LiB2N2H11 [P21/c, monoclinic] by r2SCAN+rVV10 and r2SCAN => strongest IR peak position 2252 cm-1, integrated IR intensity (strongest peak) 383 km/mol, sum of IR intensities 5878 km/mol, frequency of the highest polar LO mode 3511 cm-1
AuInS2 [Ibam, orthorhombic] by r2SCAN+rVV10 and r2SCAN => strongest IR peak position 269 cm-1, integrated IR intensity (strongest peak) 316 km/mol, sum of IR intensities 706 km/mol, frequency of the highest polar LO mode 334 cm-1
BaLa2BeO5 [P21/c, monoclinic] by DFT (r2SCAN) => strongest IR peak position 199 cm-1, integrated IR intensity (strongest peak) 956 km/mol, sum of IR intensities 7889 km/mol, frequency of the highest polar LO mode 814 cm-1
cesium tetrabromoaluminate (CsAlBr4) [Pnma, orthorhombic] by r2SCAN+rVV10 and r2SCAN => strongest IR peak position 389 cm-1, integrated IR intensity (strongest peak) 243 km/mol, sum of IR intensities 798 km/mol, frequency of the highest polar LO mode 438 cm-1
BaMgAsF [P4/nmm, tetragonal] by DFT (r2SCAN) => strongest IR peak position 232 cm-1, integrated IR intensity (strongest peak) 429 km/mol, sum of IR intensities 1248 km/mol, frequency of the highest polar LO mode 331 cm-1
Ba3Sb2S7 [C2/c, monoclinic] by r2SCAN+rVV10 and r2SCAN => strongest IR peak position 289 cm-1, integrated IR intensity (strongest peak) 342 km/mol, sum of IR intensities 3385 km/mol, frequency of the highest polar LO mode 492 cm-1
Ba3Lu4O9 [R32, rhombohedral] by DFT (r2SCAN) => strongest IR peak position 250 cm-1, integrated IR intensity (strongest peak) 3333 km/mol, sum of IR intensities 12256 km/mol, frequency of the highest polar LO mode 690 cm-1
BaCu2F6 [P21/m] by r2SCAN and HSE06 => strongest IR peak position 456 cm-1, integrated IR intensity (strongest peak) 341 km/mol, sum of IR intensities 1756 km/mol, frequency of the highest polar LO mode 548 cm-1
SrBi6O4(PO4)4 [P-1, triclinic] by DFT (r2SCAN) => strongest IR peak position 980 cm-1, integrated IR intensity (strongest peak) 4854 km/mol, sum of IR intensities 30882 km/mol, frequency of the highest polar LO mode 1116 cm-1
KAs4O6Cl [P6/mmm] by r2SCAN+rVV10 and r2SCAN => strongest IR peak position 585 cm-1, integrated IR intensity (strongest peak) 5578 km/mol, sum of IR intensities 7587 km/mol, frequency of the highest polar LO mode 730 cm-1
InAlWO6 [P-31c] by DFT (r2SCAN) => strongest IR peak position 508 cm-1, integrated IR intensity (strongest peak) 3076 km/mol, sum of IR intensities 9954 km/mol, frequency of the highest polar LO mode 800 cm-1
KCo2Se2 [I4/mmm, tetragonal] by r2SCAN and PBEsol+U => strongest IR peak position 113 cm-1, integrated IR intensity (strongest peak) 94.9 km/mol, sum of IR intensities 192 km/mol
NaNbO2F2 [P21/c, monoclinic] by DFT (r2SCAN) => strongest IR peak position 641 cm-1, integrated IR intensity (strongest peak) 1737 km/mol, sum of IR intensities 5754 km/mol, frequency of the highest polar LO mode 933 cm-1
KGdPdO3 [C2/m, monoclinic] by r2SCAN and HSE06 => strongest IR peak position 685 cm-1, integrated IR intensity (strongest peak) 1068 km/mol, sum of IR intensities 3757 km/mol, frequency of the highest polar LO mode 776 cm-1
Ba2Ta6O15(SeO3)2 [C2/m, monoclinic] by DFT (r2SCAN) => strongest IR peak position 621 cm-1, integrated IR intensity (strongest peak) 8219 km/mol, sum of IR intensities 48394 km/mol, frequency of the highest polar LO mode 1013 cm-1
Cs2PdBi2 [Cmcm, orthorhombic] by r2SCAN+rVV10 and r2SCAN => strongest IR peak position 110 cm-1, integrated IR intensity (strongest peak) 32.3 km/mol, sum of IR intensities 182 km/mol, frequency of the highest polar LO mode 194 cm-1